## Y3NiIr2In3 [P-62m], dilute-limit Ru incorporation
DFT-r2SCAN results
remark: it replaces Ir
heat of solution at saturation: 0.15 eV
change of volume: -0.5 Å³ per solute atom

## Ti/CdTe(001) contact
DFT-r2SCAN results
interface energy: 0.107 J/m²

## BaFeNiAs2 [I-4m2], (103) surface, Ni termination above As
DFT-r2SCAN results
work function: 3.74 eV

## Ba4Tb2Cd3S10 [Cmc2_1]
r2SCAN+rVV10 shifted to the HSE06 gap results
refractive index at 589 nm (along a): 2.47
refractive index at 589 nm (along b): 2.43
refractive index at 589 nm (along c): 2.45

## Sr2Pd4InSn3 [P-4m2]
DFT-r2SCAN results
mean Bader charge (Sr): 1.43 e
mean Bader charge (Pd): -0.90 e
mean Bader charge (In): 0.29 e
mean Bader charge (Sn): 0.14 e

## La3Co4Ni11 [Cmmm]
DFT-r2SCAN results
net magnetic moment: 0.58 μB per atom

## Ba3Sc2O5S [P4/mmm], n-type conduction
r2SCAN with spin–orbit coupling results
Seebeck coefficient at 600 K (doping 1e+18 per cm³): -547 μV/K
Seebeck coefficient at 600 K (doping 1e+19 per cm³): -351 μV/K
Seebeck coefficient at 600 K (doping 1e+20 per cm³): -175 μV/K
Seebeck coefficient at 600 K (doping 1e+21 per cm³): -56 μV/K

## Sc2W4Al3C3 [C2/c]
DFT-r2SCAN results
electrons per atom (filled shells, C 2p): 3.2
band centre from the Fermi level (filled shells, C 2p): -5.19 eV

## FeCo2NiB4 [Pm], substitutional Cr impurity at the Fe site (CrFe), 1 out of 4
DFT-r2SCAN results
lattice constant a: 3.922 Å
lattice constant b: 3.012 Å
lattice constant c: 5.211 Å
mean distance from the doped site to its 7 nearest neighbours: 2.127 Å
change in volume per atom: 0.789 %

## rhodonite (MnSiO3) [P-1], at 300 K
r2SCAN+U results
lattice thermal conductivity within one 100 nm grain (a): 1.6 W/(m K)
lattice thermal conductivity within one 100 nm grain (b): 1.6 W/(m K)
lattice thermal conductivity within one 100 nm grain (c): 1.9 W/(m K)

## Mg5Pd4Ga [P4/mmm]
DFT-r2SCAN results
resistivity times mean free path along worst axis: 15.3 ×10⁻¹⁶ Ω m²

## V4MoIr5 [P4/mmm], (101) surface, 10.8 Å film
r2SCAN+SOC results
work function: 4.44 eV

## NiZrS2 [Pnma]
DFT-r2SCAN results
shear modulus: 56.5 GPa
Young's modulus: 144 GPa
Poisson ratio: 0.27
density: 5.17 g/cm³
hydrostatic bulk modulus: 105 GPa
universal anisotropy index: 0.15

## Sn3GeO8 [Cmmm]
DFT-HSE06 results
calculated band gap: 2.85 eV

## NaTbSe2 [R-3m]
r2SCAN+rVV10 results
mean on site force constant (Na): 31 N/m
mean on site force constant (Tb): 125 N/m
mean on site force constant (Se): 93 N/m

## Tl2H2Se [C2/m]
r2SCAN+rVV10 results
hole mass (at 7° from c): 1.1 m_e
hole mass (at 7° from the normal to the bc plane): 1.9 m_e
hole mass (along b): 2.0 m_e

## SnHgSe2, freestanding sheet, 180°-twisted bilayer, Se-on-Sn stacking
r2SCAN+D3(BJ) results
remark: doubtful
electron affinity: 4.21 eV

## InGaAlAs3 [Cm]
DFT-r2SCAN results
remark: without LO-TO splitting
highest zone-center phonon frequency: 353 cm⁻¹

## Pd2CuZn [Cmmm]
vdW-DF3-opt1 results
density of states within about 0.4 eV of the Fermi level: 0.235 states/eV per atom

## Ba3Cu2As4 [C2/m]
r2SCAN+rVV10 results
bulk modulus: 52 GPa

## Pb3GeS4 [Amm2]
DFT-PBEsol results
remark: doubtful
hole mass (harmonic mean over directions): 0.197 m_e

## Sb_Si substitutional defect at the Si(001)/C49-TiSi2(010) interface, 0.84×10¹⁴ cm⁻²
DFT-r2SCAN results
remark: an idealized interface; this method failed its lab check
shift of the electron barrier (doped less clean): 0.03 eV

## TaRu3 [Pm-3m]
DFT-r2SCAN results
density: 13.85 g/cm³
energy above competing phases: 65 meV/atom
cohesive energy: 6.91 eV/atom
states at Fermi level: 1.02 per eV per atom

## SrMn(SeO3)2 [P21/c]
r2SCAN+U results
distance to the next valence band of its spin: 0.00 eV